Simulation summary

Ga4Ta3 in Immm was studied in LDA, where its density of electronic states g(E) within roughly 0.2 eV on either side of the Fermi level equals 0.506 states/eV per atom.
a BiS3Sc(11-20) slab in R3c was studied in the study of adsorption in HSE06 (starting from r2SCAN+rVV10's structures), where its adsorption energy E_ads of CO calculated with the HSE06 hybrid functional equals -0.51 eV.
Within r²SCAN, Sr6Cu3N5 in P42mc is found to have a bulk modulus B_0 of 67 GPa.
Within r²SCAN, F at an interstitial site (F_i) in melt-quenched amorphous aluminum-hafnium-oxygen (25 at.% Al, 12.5 at.% Hf and 62.5 at.% O) (mean over sites) (remark: the same calculation in HSE06 failed its lab check; a learned potential made the glass) is found to have an acceptor ionization energy (-1/0) of 0.40 eV.